Calculated properties

Crystal; Symmetry; Theory; Remark; net magnetic moment per f.u. [Bohr magnetons]
tetragonal zirconium technetium silicide (Zr4Tc4Si7); I4/mmm; DFT-r2SCAN; -; 0.00
SmPd2O4; I41/a; DFT-PBE; 4f moments left out; 0.00
tetragonal intermetallic Sm2ZnIn; P4/mmm; DFT-r2SCAN; another spin order may be lower; 12.02
orthorhombic cesium gold phosphide (Cs2AuP); Cmcm; DFT-PBE; -; 0.00
ordered scheelite-type bismuth iron molybdate; -; r²SCAN+D4; in its own antiferromagnetic order; 0.00
MgPd4Al3; I4/mmm; DFT-r2SCAN; -; 0.00
tetragonal lithium barium indium phosphide (LiBaInP2); I-4m2; HSEsol; -; 0.00
tetragonal potassium sodium copper telluride (KNa2Cu3Te3); P4/nmm; r²SCAN+rVV10; -; 0.00
rhombohedral scandium sulfide (Sc3S2); R-3m; DFT-r2SCAN; -; 0.84
monoclinic Eu2FeSbO6; C2/m; r²SCAN+U; -; 9.0
rhombohedral rhenium silver chloride (ReAg2Cl6); R-3; rSCAN; not the ground state; 3.00
cubic intermetallic Ta6PtAl; Pm-3; DFT-r2SCAN; -; 0.00
Na2PdH3; P4/mmm; DFT-HSE06; -; 0.00
Ca3Al2Ge2; Immm; DFT-r2SCAN; -; 0.00
hexagonal Pd2SbTe2; P63/mmc; DFT-r2SCAN; -; 0.00
tetragonal titanium gold nickel boride (Ti2Au4Ni2B); I4/mmm; DFT-PBEsol; another spin order may be lower; 1.36
cubic intermetallic Co7Al; Fm-3m; optB88-vdW; -; 9.46
orthorhombic titanium tin sulfide (TiSn2S4); Pbam; r²SCAN+rVV10; -; 0.00
SmAuO2; R-3m; DFT-r2SCAN; another spin order may be lower; 5.0
orthorhombic potassium fluorohafnate; Cmcm; DFT-r2SCAN; -; 0.00
tetragonal intermetallic MnCoZn2; I4/mmm; DFT-r2SCAN; other calculations of this phase find no net moment; 5.0
triclinic MgFeV(P2O7)2; P1; r²SCAN+U; -; 0.00
CdSiAs2; Pna21; r²SCAN+rVV10; -; 0.00
orthorhombic intermetallic Co2FeAl; Cmmm; DFT (LDA); another spin order may be lower; 4.99
hexagonal lutetium platinum boride (LuPt3B2); P6/mmm; DFT-r2SCAN; -; 0.00
monoclinic LiGeSe2; P21/c; r²SCAN+D4; -; 0.00
cubic magnesium nickel boride (MgNi3B); Pm-3m; DFT-PBEsol; -; 0.00
LuCuIn; P-62m; DFT-r2SCAN; -; 0.00
orthorhombic calcium rhenium oxide (CaRe2O7); Cmc21; DFT-r2SCAN; -; 0.00
monoclinic W4GeP3; Pm; SCAN; -; 0.00
Pb3(IO3)2F4; C2/m; r²SCAN+rVV10; -; 0.00
tetragonal intermetallic Fe2Pd9Sn; P4/mmm; DFT-r2SCAN; -; 8.98